First-principles data

According to r²SCAN, B2 cobalt aluminide in No. 221 has a volume of the conventional unit cell (Z = 1) of 22.76 Å³ and a volume per atom of 11.38 Å³. According to r²SCAN, Cu2In3 in No. 12 has a volume of the conventional unit cell of 194.1 Å³ and a number of atoms in the cell of 10. According to r2SCAN+D3, layered LiVO2 in R-3m has a volume of the conventional unit cell (hexagonal axes) of 103.4 Å³ and a number of atoms in the cell of 12. At the HSE06 level, Ag8In3Sn in No. 160 shows a volume of the conventional unit cell (hexagonal axes) of 737.6 Å³ and a number of atoms in the cell of 36.